Compound	Space group	Theory	C_p at 300 K (PBEsol) [J/(mol K)]
tetragonal MgSnSb2	P-4m2	PBEsol, quasi-harmonic to first order, at constant pressure, with the electrons' part, if any	95.6
orthorhombic LaB2C4	Cmmm	PBEsol, quasi-harmonic to first order, at constant pressure, with the electrons' part, if any	88.9
hexagonal NbNi2Be3	P6/mmm	PBEsol, quasi-harmonic to first order, at constant pressure, with the electrons' part, if any	121.2
cubic Ac3Po4	I-43d	PBEsol, quasi-harmonic to first order, at constant pressure, with the electrons' part, if any	181.3